First-principles data

formula  space group  functional  result
C₆H₁₀HgO₂  P2₁/c  r2SCAN+rVV10  unit cell volume 714.4 Å³; number of atoms in the cell 76
YbHg  Pm-3m  r²SCAN  unit cell volume (2 atoms) 50.66 Å³; volume per atom 25.33 Å³
EuTaWO₆  P4mm  r²SCAN  volume of the conventional unit cell 120.4 Å³; number of atoms in the cell 9; volume per atom 13.38 Å³
zinc-blende magnesium selenide  -  MACE-MPA-0 (machine-learned potential)  unit cell volume (8 atoms) 216.7 Å³